Computed values

When Sc3Ni2In [P4/mmm, no. 123] is calculated with r2SCAN, the shear modulus μ is 42.0 GPa, the Young's modulus is 110 GPa, the Poisson's ratio is 0.31, the D_calc is 5.69 g cm⁻³, the bulk modulus is 95.8 GPa and the universal anisotropy index A^U is 0.55.